Computed values

W3Mo4Cr (space group P4/mmm)
functional: r2SCAN
interband ε2 (0.5 eV): 84
interband ε2 (0.75 eV): 41
interband ε2 (1 eV): 30
interband ε2 (1.25 eV): 26
interband ε2 (1.5 eV): 26
interband ε2 (2 eV): 28